Compound, Space group, System, Functional, Transition level above valence band (+2/+1) [eV], Transition level below conduction band (+2/+1) [eV], Transition level above valence band (+1/0) [eV], Transition level below conduction band (+1/0) [eV], Transition level above valence band (0/-1) [eV], Transition level below conduction band (0/-1) [eV]
cristobalite-type BPO4, "I-4, #82", carbon substitutional on oxygen, HSE, 2.13, 7.39, 3.07, 6.44, 5.45, 4.06